DFT results

compound & symmetry & method & result \\
\hline
V₂W₂Cr & C2/m & r2SCAN & average Bader charge of V 0.67 e; average Bader charge of W -0.69 e; average Bader charge of Cr 0.05 e \\
MnNi₂Cu & I4̄m2 & r2SCAN & average Bader charge of Mn 0.69 e; average Bader charge of Ni -0.26 e; average Bader charge of Cu -0.17 e \\
NiPtAu & I4mm & r2SCAN & average Bader charge of Ni 0.46 e; average Bader charge of Pt -0.28 e; average Bader charge of Au -0.18 e \\
RhIrSi & F4̄3m & r2SCAN & average Bader charge of Rh -0.46 e; average Bader charge of Ir -1.11 e; average Bader charge of Si 1.57 e \\
RbZn₄As₃ & P4/mmm & r2SCAN & average Bader charge of Rb 0.80 e; average Bader charge of Zn 0.56 e; average Bader charge of As -1.02 e \\
ordered NiSb₀.₅As₁.₅ & Pm & r2SCAN & average Bader charge of Ni -0.01 e; average Bader charge of Sb 0.41 e; average Bader charge of As -0.13 e \\
Mg₂MnRh₃ & Cmmm & r2SCAN & average Bader charge of Mg 1.59 e; average Bader charge of Mn 0.78 e; average Bader charge of Rh -1.32 e \\
LaMgPd₂ & Pmmn & r2SCAN & average Bader charge of La 1.51 e; average Bader charge of Mg 1.46 e; average Bader charge of Pd -1.49 e \\